Computed values

AgAu₆Zn₆ (P6/mmm) by r²SCAN -> mean interband ε2 from 800 to 2500 nm 44
Sc₂Hf₂BiSb (I4mm) by r²SCAN -> mean interband ε2 from 800 to 2500 nm 28
Mn6RuIr (P4/m) by r²SCAN -> mean interband ε2 from 800 to 2500 nm 40
Ag₄Sn₂Se₅ (R-3m) by r2SCAN+rVV10 -> mean interband ε2 from 800 to 2500 nm 13
Zr2Rh3In2 (R-3m) by r²SCAN -> mean interband ε2 from 800 to 2500 nm 29
Ba₂PtAs₂ (C2/m) by r2SCAN+rVV10 -> mean interband ε2 from 800 to 2500 nm 11
Sc3Au5 (P4/mmm) by r²SCAN -> mean interband ε2 from 800 to 2500 nm 19
Chevrel phase LiMo₆Se₈ by r²SCAN -> mean interband ε2 from 800 to 2500 nm 8.0
BaMgAl₂Sn (Imm2) by r²SCAN -> mean interband ε2 from 800 to 2500 nm 25
Pd₆Cu₅Sb (Cmmm) by r²SCAN -> mean interband ε2 from 800 to 2500 nm 36
ZrSnSe2 (R-3m) by r2SCAN+rVV10 -> mean interband ε2 from 800 to 2500 nm 13
Cs₂NaAu₂ (C2/c) by r²SCAN -> mean interband ε2 from 800 to 2500 nm 9.1
ScZrZn (I4mm) by r²SCAN -> mean interband ε2 from 800 to 2500 nm 39
Ir₂HfSi (Cmcm) by r²SCAN -> mean interband ε2 from 800 to 2500 nm 32
Y2Au4ZnSi3 (P-4m2) by r²SCAN -> mean interband ε2 from 800 to 2500 nm 29
RhP (Pnma) by r²SCAN -> mean interband ε2 from 800 to 2500 nm 21